ordered W$_{0.5}$Mo$_{0.5}$S$_{0.5}$Se$_{1.5}$ [P2$_{1}$/m, monoclinic], under 1 GPa | r2SCAN+D3(BJ) | longest Mo bond length in the first coordination shell: 2.532 Å | relative change in volume ΔV/V$_{0}$: -2.075 %
HfMoSn$_{2}$Se$_{8}$ [C2/m, monoclinic], (010) plane strained biaxially by -2.25% | r2SCAN+rVV10 | longest Mo bond length in the first coordination shell: 2.593 Å | lattice strain Δd/d$_{0}$ of the (010) planes: 1.141 %